Calculated properties

Crystal & Symmetry & Theory & Result & measured \\
\hline
Al$_6$C$_3$N$_2$ & No. 166 & r2SCAN meta-GGA & density ρ 3.04 g/cm3; formation energy with respect to competing phases 101 meV atom⁻¹; cohesive energy 5.54 eV/atom & density 3.076 g/cm³ (X-ray density, X-ray diffraction) \\
CsGdNiO3 & Cmcm & r²SCAN+U & electron effective mass 6.30 m_e & - \\
SrMgRhGe$_2$ & No. 119 & r2SCAN meta-GGA & average Bader charge of Sr 1.37 e; average Bader charge of Mg 1.57 e; average Bader charge of Rh -0.94 e; average Bader charge of Ge -1.00 e & - \\
SiC(110) [F-43m] with an orthorhombic Ag$_2$O$_3$(010) overlayer & - & r²SCAN+rVV10 & work of separation W$_{sep}$ 5.49 J/m²; smallest cross-interface atomic separation 1.25 angstrom; interface dipole potential step ΔV 0.98 eV & - \\
InAl$_3$PAs$_3$ & No. 25 & r2SCAN meta-GGA & formation energy from the elements -0.58 eV/atom & - \\
FePO4 & Pna21 & r²SCAN+U & mean Fe on-site force constant 366 N/m; mean P on-site force constant 990 N/m; mean O on-site force constant 357 N/m & - \\
V7Ru & Im-3m & r2SCAN meta-GGA & elastic constant C$_{11}$ 321 GPa; elastic constant C$_{12}$ 161 GPa & - \\
HfAuAl & No. 216 & DFT (PBEsol) & electron effective mass 0.31 m_e & - \\